First-principles data

With DFT-r2SCAN, we obtain for Hf3TaC4 (P4/mmm) a unit-cell volume of 96.75 Å³ and a number of atoms in the cell of 8. With DFT-HSE06, we obtain for Pt2Mo-type MoNi2 (Immm, #71) a unit-cell volume of 71.29 Å³ and a number of formula units Z of 2. Calculations on Ta2NbB6 (P6/mmm) with DFT-PBEsol yield a unit-cell volume of 81.45 Å³ and a number of formula units Z of 1. Calculations on La4Sb2O9 (P1, #1) with r2SCANh yield a unit-cell volume (15 atoms) of 300.6 Å³.